Computed values

formula, space group, theory, electron band mass [m_0]
SrPbF4, P4/mmm, DFT-r2SCAN, 0.52